First-principles data

Within r²SCAN, tetragonal ZrTa2N (zirconium tantalum nitride) (space group P4/nmm, No. 129) is found to have an ωp (E ∥ a) of 5.0 eV and a plasma frequency ωp along c of 3.9 eV. Within r²SCAN, NiPdAs (space group P-62m) is found to have an ωp (E ∥ a) of 4.0 eV and a plasma frequency ωp along c of 4.2 eV. Within PBEsol+SOC, A15 Nb3Ir is found to have a plasma frequency of 3.8 eV, an rms electron speed at EF of 0.33 ×10⁶ m/s, a spin-summed Fermi-level DOS of 0.85 per eV per atom, a total e–ph coupling constant of 0.74, a transport electron-phonon coupling constant of 0.74 and a phonon energy at which the cumulative transport electron-phonon coupling reaches half its total of 18 meV. Within r²SCAN, orthorhombic Sc3CuO (scandium copper oxide) (space group Cmcm, No. 63) is found to have an ωp (E ∥ a) of 2.8 eV, a Drude plasma frequency along b of 1.5 eV and a plasma frequency ωp along c of 2.5 eV.